First-principles data

## TaOI2Br (C2/m)
a photovoltaic cell's simulation (drift-diffusion, with HSE06's gap and AMSET on r2SCAN's bands) results
η_cell under lamp irradiation: 8 %
PV cell fill factor in lamplight: 71 %
Jsc/Pin under the lamp: 145 mA/W
open-circuit voltage (VOC) under the lamp: 0.78 V